Calculated properties

Crystal  Symmetry  Functional  Result
monoclinic Na2SnSe3  P21/c, monoclinic  r2SCAN+rVV10  cell volume V 655.9 Å³; number of atoms in the cell 24; volume per atom 27.33 Å³
orthorhombic beryllium oxide (BeO)  Pbam, orthorhombic  r2SCAN meta-GGA  cell volume V (Z = 8) 111.4 Å³
rhombohedral SrCd(CO3)2  R-3, rhombohedral  r2SCAN meta-GGA  cell volume V (hexagonal axes, 30 atoms) 386.1 Å³
hexagonal zinc telluride  P63mc, hexagonal  GGA-PBEsol  cell volume V (Z = 2) 112.0 Å³; volume per atom 27.99 Å³
tetragonal Y2RhPt3Ga4  P-4m2, tetragonal  r2SCAN meta-GGA  cell volume V 181.6 Å³; number of atoms in the cell 10
tetragonal KCdBi  P4/nmm, tetragonal  GGA-PBE  cell volume V (6 atoms) 211.0 Å³
Ru7Al  Fm-3m  GGA-PBEsol  cell volume V (32 atoms) 429.7 Å³
monoclinic scandium dioxide (ScO2)  C2/m, monoclinic  SevenNet-0 (machine-learned potential)  cell volume V (Z = 4) 131.0 Å³